First-principles data

Task: estimate the r2SCAN result for Na2MnAlS4 in I-4.
Answer: field gradient Vzz (Mn) 2.67 ×10²¹ V/m², field gradient's asymmetry (Mn) 0.04, quadrupole coupling size (Mn) 21.3 MHz, highest NQR line (Mn) 6.38 MHz, field gradient Vzz (Al) 1.11 ×10²¹ V/m² and field gradient's asymmetry (Al) 0.01

Task: estimate the r2SCAN result for Y₈GeSe₃S₄ in #166.
Answer: field gradient Vzz (Ge) -0.19 ×10²¹ V/m², field gradient's asymmetry (Ge) 0.00, quadrupole coupling size (Ge) 0.924 MHz, highest NQR line (Ge) 0.154 MHz, field gradient Vzz (Se) -2.24 ×10²¹ V/m² and field gradient's asymmetry (Se) 0.67

Task: estimate the r2SCAN result for Ag2NiTi2S6 in P-31m.
Answer: field gradient Vzz (Ag) -1.89 ×10²¹ V/m², field gradient's asymmetry (Ag) 0.00, field gradient Vzz (Ni) -0.99 ×10²¹ V/m², field gradient's asymmetry (Ni) 0.00, quadrupole coupling size (Ni) 3.89 MHz and highest NQR line (Ni) 1.94 MHz

Q: What does r2SCAN give for Sc2Ag in Cmcm?
A: The field gradient Vzz (Ag) is -2.96 ×10²¹ V/m² and the field gradient's asymmetry (Ag) is 0.56.

Task: estimate the r²SCAN+rVV10 result for LiCuPa₂Se₆ in #1.
Answer: field gradient Vzz (Li) 0.039 ×10²¹ V/m², field gradient's asymmetry (Li) 0.95, quadrupole coupling size (Li) 0.037 MHz, highest NQR line (Li) 0.021 MHz, field gradient Vzz (Cu) 4.86 ×10²¹ V/m² and field gradient's asymmetry (Cu) 0.60

Q: What does r2SCAN give for Y₃Fe₂Ni₄ in #12?
A: The field gradient Vzz (Fe) is 6.11 ×10²¹ V/m² and the field gradient's asymmetry (Fe) is 0.10.

Task: estimate the r2SCAN result for La2ON in P-3m1.
Answer: field gradient Vzz (La) -7.65 ×10²¹ V/m², field gradient's asymmetry (La) 0.00, quadrupole coupling size (La) 38.1 MHz, highest NQR line (La) 8.17 MHz, field gradient Vzz (O) -0.64 ×10²¹ V/m² and field gradient's asymmetry (O) 0.00

Q: What does r2SCAN give for Sr2NiAs2 in C2/m?
A: The field gradient Vzz (Ni) is 1.91 ×10²¹ V/m², the field gradient's asymmetry (Ni) is 0.99, the quadrupole coupling size (Ni) is 7.50 MHz and the highest NQR line (Ni) is 4.32 MHz.